Computed values

PBEsol+DMFT gives Ru2Co2Cu2AlGa (P4mm, No. 99) (1/1 superlattice) a max. long-lived d moment (PM state) of 0.584 Bohr magnetons, a maximum instantaneous local moment of a d shell of 1.530 Bohr magnetons and a m*/m_band of 1.649.

PBEsol+DMFT predicts that CsCl-type CoSi (Pm-3m) has a max. long-lived d moment (PM state) of 0.250 Bohr magnetons, a maximum instantaneous local moment of a d shell of 1.313 Bohr magnetons and a m*/m_band of 1.442.

PBEsol+DMFT predicts that ordered MoSi0.5Ge0.5 (Amm2, No. 38) has a max. long-lived d moment (PM state) of 0.139 Bohr magnetons, a maximum instantaneous local moment of a d shell of 1.735 Bohr magnetons and a m*/m_band of 1.128.

PBEsol+DMFT gives W2MnS4Se2 (P3m1) (remark: not the ground state) a max. long-lived d moment (PM state) of 2.252 Bohr magnetons and a maximum instantaneous local moment of a d shell of 2.808 Bohr magnetons.

PBEsol+DMFT gives the Ru-Ir compound RuIr2 (P-3m1, No. 164) a max. long-lived d moment (PM state) of 0.123 Bohr magnetons, a maximum instantaneous local moment of a d shell of 1.578 Bohr magnetons and a m*/m_band of 1.081.

PBEsol+DMFT gives manganese cobalt silicide (Mn2Co5Si) (Pbam, No. 55) (remark: doubtful: the cells may differ in a second way, such as a distortion that only some of them made, so their differences needn't come from the stated change) a max. long-lived d moment (PM state) of 3.168 Bohr magnetons and a maximum instantaneous local moment of a d shell of 3.416 Bohr magnetons.

PBEsol+DMFT predicts that Ni5GaSe2 (I4/mmm) (-3% biaxial strain in the (001) plane) has a max. long-lived d moment (PM state) of 0.070 Bohr magnetons, a maximum instantaneous local moment of a d shell of 1.022 Bohr magnetons and a m*/m_band of 1.387.

PBEsol+DMFT predicts that Pd_Ru in ruthenium boride (Ru2B3) (P63/mmc, No. 194) (dopant: Pd, 25%) has a max. long-lived d moment (PM state) of 0.072 Bohr magnetons and a maximum instantaneous local moment of a d shell of 1.527 Bohr magnetons.

PBEsol+DMFT predicts that the Ni-Au-Sn compound Ni2AuSn4 (R-3m, No. 166) has a max. long-lived d moment (PM state) of 0.033 Bohr magnetons, a maximum instantaneous local moment of a d shell of 0.952 Bohr magnetons and a m*/m_band of 1.112.

PBEsol+DMFT predicts that ScFe5Ga7 (Cm) has a max. long-lived d moment (PM state) of 1.746 Bohr magnetons and a maximum instantaneous local moment of a d shell of 2.296 Bohr magnetons.

PBEsol+DMFT predicts that the Ta-Nb-W compound Ta4NbW (C2/m, No. 12) has a max. long-lived d moment (PM state) of 0.134 Bohr magnetons, a maximum instantaneous local moment of a d shell of 1.727 Bohr magnetons and a m*/m_band of 1.024.

PBEsol+DMFT predicts that titanium yttrium nitride (Ti6Y2N) (P-3m1, No. 164) has a max. long-lived d moment (PM state) of 0.210 Bohr magnetons, a maximum instantaneous local moment of a d shell of 1.639 Bohr magnetons and a m*/m_band of 1.230.

PBEsol+DMFT predicts that magnesium nickel gallium oxide (MgNiGaO4) (Imma, No. 74) (biaxial ε∥ = +1%, (100) plane) has a max. long-lived d moment (PM state) of 0.958 Bohr magnetons, a maximum instantaneous local moment of a d shell of 1.374 Bohr magnetons and a m*/m_band of 3.925.

PBEsol+DMFT gives NbS2IBr (P-1) a max. long-lived d moment (PM state) of 0.000 Bohr magnetons and a maximum instantaneous local moment of a d shell of 1.614 Bohr magnetons.

PBEsol+DMFT gives MnRu2Co3 (C2/m) (on the lattice of MnFe2Co3) a max. long-lived d moment (PM state) of 2.260 Bohr magnetons and a maximum instantaneous local moment of a d shell of 2.783 Bohr magnetons.

PBEsol+DMFT predicts that CrRh4 (I4/m) (-2% biaxial strain in the (001) plane) has a max. long-lived d moment (PM state) of 1.678 Bohr magnetons, a maximum instantaneous local moment of a d shell of 2.665 Bohr magnetons and a m*/m_band of 1.998.